rVV10 predicts that NbTa [Pm3̄m, cubic] has a unit cell volume of 37.24 Å³, a number of formula units Z of 1 and a volume per atom of 18.62 Å³.
PBE+D3 predicts that CuAu-I ordered In₀.₅Ga₀.₅As has a unit cell volume (4 atoms) of 104.2 Å³.
PET-OMat-S (machine-learned potential) gives MnPtCu [P3m1, trigonal] (remark: not the ground state) a unit cell volume (3 atoms) of 42.31 Å³.
r²SCAN gives CoZn₂Si [P4₂/mnm, tetragonal] a unit cell volume (Z = 4) of 233.3 Å³.
GGA-PBEsol predicts that Li₂BaPt₃P₃ [P6̄m2, hexagonal] has a unit cell volume of 152.0 Å³ and a number of atoms in the cell of 9.
r²SCAN gives CrIrSe₄ [P2/m, monoclinic] a unit cell volume of 116.8 Å³ and a number of formula units Z of 1.
r2SCAN+rVV10 predicts that Tl3Er2TmS6 [C2/m] has a unit cell volume (24 atoms) of 601.7 Å³.
rigid-ion Morse (force field) predicts that BaSrMg₃O₅ [Imm2, orthorhombic] has a unit cell volume (20 atoms) of 275.7 Å³.
r²SCAN gives Ti2NbMo [C2/m] a unit cell volume (16 atoms) of 270.9 Å³.
PET-MAD-S 1.6+D3(BJ) (machine-learned potential) predicts that Hf2ZrS3Se3 [P3m1] has a unit cell volume of 215.1 Å³ and a number of formula units Z of 1.
MACE-MPA-0 (machine-learned potential) gives Hg3ZnTe4 [Pmm2] a unit cell volume (8 atoms) of 280.9 Å³ and a volume per atom of 35.11 Å³.
GGA-PBEsol gives Zr₄InSiC₂ [P6̄m2, hexagonal] a unit cell volume (Z = 1) of 134.9 Å³.
GGA-PBEsol gives CaB2C2 [P4/mbm] a unit cell volume (Z = 2) of 104.4 Å³.
GGA-PBE gives RuPtGeSi [P2₁, monoclinic] a unit cell volume (8 atoms) of 115.3 Å³ and a volume per atom of 14.41 Å³.
GFN1-xTB (tight binding) gives Ga2Al2As3Sb [Cm] a unit cell volume of 382.7 Å³ and a number of formula units Z of 2.
PET-OMAD-S (machine-learned potential) gives HgGaSbTe [R3m, rhombohedral] a unit cell volume (hexagonal axes) of 376.1 Å³ and a number of atoms in the cell of 12.
GGA-PBEsol predicts that Ba₃Se₂Po [P3̄m1, trigonal] has a unit cell volume (6 atoms) of 227.6 Å³.
PET-MAD-S 1.6 (machine-learned potential) gives Na₆CS [P6̄m2, hexagonal] a unit cell volume of 167.7 Å³ and a number of formula units Z of 1.
GGA-PBE predicts that SrPbCl4 [R-3m] has a unit cell volume (hexagonal axes) of 526.0 Å³, a number of atoms in the cell of 18 and a volume per atom of 29.22 Å³.
r²SCAN predicts that SrInN [P4/nmm, tetragonal] has a unit cell volume (6 atoms) of 125.4 Å³.
GGA-PBEsol predicts that YScAsTe [R3m, rhombohedral] has a unit cell volume (hexagonal axes) of 288.0 Å³, a number of atoms in the cell of 12 and a volume per atom of 24.00 Å³.
r²SCAN predicts that NiIrO₄ [Cmmm, orthorhombic] has a unit cell volume of 121.9 Å³, a number of formula units Z of 2 and a volume per atom of 10.16 Å³.
r²SCAN gives Ba₄Al₃Ge [Pmm2, orthorhombic] a unit cell volume (Z = 1) of 295.6 Å³.
r2SCAN+rVV10 gives LiAl₂Te₃I [Pma2, orthorhombic] a unit cell volume of 443.8 Å³ and a number of formula units Z of 2.
WC predicts that Ti3MoAl2 [P4/mmm] has a unit cell volume of 95.01 Å³ and a number of atoms in the cell of 6.
r²SCAN gives SrCa₄O₅ [C2/m, monoclinic] a unit cell volume of 289.2 Å³, a number of formula units Z of 2 and a volume per atom of 14.46 Å³.
PET-OMat-S (machine-learned potential) gives YInAlN3 [Imm2] a unit cell volume (12 atoms) of 146.0 Å³ and a volume per atom of 12.17 Å³.
HSE gives Zn₆S₃SeTe₂ [P3m1, trigonal] a unit cell volume of 280.5 Å³, a number of atoms in the cell of 12 and a volume per atom of 23.37 Å³.
GGA-PBEsol gives HgAl₄Sb₄Te [R3m, rhombohedral] a unit cell volume (hexagonal axes, Z = 3) of 907.2 Å³.
PET-OMAD-S (machine-learned potential) gives potassium tin tribromide [Cmcm, orthorhombic] a unit cell volume (20 atoms) of 657.4 Å³.
r²SCAN predicts that CsCd₂ [I4/mmm, tetragonal] has a unit cell volume (24 atoms) of 958.3 Å³ and a volume per atom of 39.93 Å³.
r²SCAN gives ZnH2C4O4 [C2/c] a unit cell volume of 479.6 Å³ and a number of atoms in the cell of 44.